AgCu2Se3 in Cc by r2SCAN => volume 21.8 Å³ per atom
CoPO$_3$F·3H$_2$O in P-1, (1 0 1) surface plane, top layer 2 H (out of OH$_2$), then O, FH, O (out of OH$_2$) and OH by r2SCAN+U+rVV10 => surface energy 0.39 J/m²